Calculations on CdAlAsSe (R3m) with r²SCAN yield a (∂E_g/∂T)_V at 300 K of -0.40 meV/K, a constant-volume zero-point band-gap renormalisation of -64 meV and an electron-phonon renormalization of the band gap at 300 K (fixed lattice) of -154 meV.

Calculations on Ag5GaZn4 (P4/mmm, #123) with r²SCAN yield a shear modulus μ of 23.3 GPa, an elastic modulus (E) of 65.0 GPa, a Poisson ratio of 0.39, a ρ of 9.16 g cm⁻³, a bulk modulus (K) of 102 GPa and a universal anisotropic index of 7.6.

Calculations on AgBaIn2Ir (P4/mmm, #123) with r²SCAN yield an average partial charge on barium by Bader partitioning of 1.29 e, an average partial charge on iridium by Bader partitioning of -1.22 e, an average partial charge on silver by Bader partitioning of -0.36 e and an average partial charge on indium by Bader partitioning of 0.14 e.

Calculations on C2N2TaTi3 (P-6m2, #187) with r²SCAN yield a 300 K lattice-scattering resistivity in the basal plane of 50.30 micro-ohm cm, a c-axis electron-phonon resistivity at 300 K of 30.82 micro-ohm cm, an EPC constant λ of 0.747 and an electron MFP at 300 K of 3.735 nm.